First-principles data

DFT (LDA) gives NiGaP in F-43m, No. 216 a unit-cell volume (12 atoms) of 161.9 Å³ and a volume per atom of 13.49 Å³.

DFT (r2SCAN) predicts that Li<sub>2</sub>Mn<sub>2</sub>Hg<sub>13</sub>O<sub>3</sub> in Cm, No. 8 has a unit cell volume of 1614 Å³, a number of formula units Z of 4 and a volume per atom of 20.17 Å³.

DFT-PBE gives alpha-sodium disulfide in P-62m, No. 189 a cell volume V of 274.4 Å³ and a number of atoms in the cell of 12.

SevenNet-0 (machine-learned potential) predicts that NiZrO3 in R-3 has a unit-cell volume (hexagonal axes) of 353.1 Å³, a number of atoms in the cell of 30 and a volume per atom of 11.77 Å³.

PET-OMat-S (machine-learned potential) gives SnMoO<sub>4</sub> in I4<sub>1</sub>md, No. 109 (remark: not the ground state) a conventional cell volume of 294.8 Å³ and a number of atoms in the cell of 24.

rVV10 gives C<sub>8</sub>H<sub>16</sub>N<sub>2</sub>O<sub>8</sub>S<sub>2</sub> in P-1, No. 2 a cell volume V of 324.5 Å³ and a number of formula units Z of 1.

DFT (LDA) predicts that ScGe<sub>2</sub> (scandium digermanide) in C2/m, No. 12 has a cell volume V (12 atoms) of 226.0 Å³.

BEEF-vdW predicts that cubic hafnium(IV) nitride in I-43d, No. 220 has a unit cell volume (Z = 4) of 306.0 Å³.